Calculated properties

crystal  space group  functional  remark  result
rhombohedral Rh4Fe  R-3m, #166  DFT-r2SCAN  another spin order may be lower  net moment 3.43 μB per formula unit
trigonal WReS3Se  P3m1, #156  PBE+D3(BJ)  -  magnetic moment per formula unit 0.49 μB
tetragonal TiMoGa6  I41/amd, #141  DFT-r2SCAN  -  magnetic moment 0.00 μB/formula unit
hexagonal CaMgSi  P63/mmc, #194  DFT-r2SCAN  -  magnetic moment 0.00 μB per formula unit